r²SCAN predicts that CuIn4Sb4S (No. 160) has a conventional cell volume (hexagonal axes, Z = 3) of 946.0 Å³. TM predicts that HfInN2 (No. 123) has a cell volume (Z = 1) of 49.23 Å³. r²SCAN gives MgInGaS4 (No. 91) a conventional cell volume (Z = 4) of 575.1 Å³. HSE06 predicts that BaAg2Ga (R-3m) has a conventional cell volume (hexagonal axes, 12 atoms) of 327.3 Å³. BEEF-vdW gives ZrTiNSe (No. 187) a volume of the unit cell of 118.3 Å³ and a number of atoms in the cell of 8. r2SCAN+rVV10 predicts that Ta3Se4 (No. 58) has a unit cell volume (14 atoms) of 271.9 Å³. PBEsol predicts that PtPdGe4 (No. 123) has a unit cell volume of 107.8 Å³ and a number of formula units Z of 1. HSE06 gives Sn3Si2Ge (No. 44) a volume of the conventional unit cell of 329.5 Å³ and a number of formula units Z of 2. PBEsol gives CaPb2F6 (No. 71) a unit cell volume (Z = 2) of 284.5 Å³. r2SCAN+rVV10 gives CsTlO2 (No. 166) a unit cell volume (hexagonal axes, 12 atoms) of 215.9 Å³ and a volume per atom of 17.99 Å³. PBE+D3 predicts that Zn4Bi2S (P4/mmm) has a cell volume (Z = 1) of 172.5 Å³ and a volume per atom of 24.65 Å³. r²SCAN gives RhO(OH) (rhodium oxyhydroxide) (No. 160) a unit cell volume (hexagonal axes, Z = 3) of 111.4 Å³.